When Fr2GeF6 (space group Fm-3m) is calculated with HSE, the conventional cell volume is 808.6 Å³, the number of atoms in the cell is 36 and the volume per atom is 22.46 Å³.